## DyBi2O4Cl (P4/mmm)
r2SCAN meta-GGA results
⟨ħω_LO⟩: 47 meV

## gamma-silicon nitride, calculated at 300 K
r2SCAN meta-GGA results
cubic anharmonic force as a percentage of the harmonic force at classical thermal displacements: 9
percentage share of four-phonon interactions in the scattering of heat-conducting phonons: 1
percentage contribution of tunneling to thermal conductivity: 1

## tetragonal potassium platinum hydride (K2PtH4) (P4_2/mnm)
HSE06 hybrid DFT results
calculated VBM–CBM gap: 4.44 eV

## monoclinic calcium gold silicide (Ca2AuSi2) (C2/m), (001) facet, outermost layer CaSi, subsurface CaSi
r2SCAN meta-GGA results
WF: 3.38 eV

## L10 platinum manganese
RPBE results
spin contribution to the Mn magnetic moment: 3.80 μB
expt.: ordered moment = 4.3 μB (for Mn, neutron diffraction)

## trigonal TiHf3C2Ge2 (P3m1)
PET-OMat-S (machine-learned potential) results
minimum optical phonon frequency ω_min at the Γ point (imaginary modes negative): 63.63 cm-1

## hexagonal zirconium molybdenum oxide (Zr9Mo4O3) (P6_3/mmc)
r2SCAN meta-GGA results
mean force-constant self-term for Zr: 169 N/m
mean force-constant self-term for Mo: 188 N/m
mean force-constant self-term for O: 149 N/m

## double perovskite MoMgBa2O6, Dy_Ba
r²SCAN with HSE06 band edges results
remark: further charges may be stable
FWHM at room temperature of the luminescence from hole capture by a centre of charge 0: 0.62 eV

## HfZrO4 (Pc), La on Zr's site next to Ta on Hf's site, an ordered alloy
PBE0 results
E_b for (La_Zr–Ta_Hf)• formed from La_Zr× + Ta_Hf• (energy released on pairing): 0.17 eV
E_b for (La_Zr–Ta_Hf)× formed from La_Zr′ + Ta_Hf• (energy released on pairing): 0.32 eV
E_b for (La_Zr–Ta_Hf)′ formed from La_Zr′ + Ta_Hf× (energy released on pairing): 0.18 eV

## SrSc2O4 (Fd-3m)
r2SCAN meta-GGA results
η of the EFG at O: 0.00
magnitude of e²qQ/h at the O site: 1.92 MHz
max. NQR freq. (O): 0.575 MHz

## cubic MoCo3 intermetallic (Pm-3m)
WC results
net spin moment: 0.09 μ_B/atom

## hexagonal ScAgSn intermetallic (P-62m)
r2SCAN meta-GGA results
Sc 3d contribution to N(E_F) in states per eV per Sc atom: 0.40
Ag 4d contribution to N(E_F) in states per eV per Ag atom: 0.018
Sn 5s contribution to N(E_F) in states per eV per Sn atom: 0.003
Sn 5p contribution to N(E_F) in states per eV per Sn atom: 0.084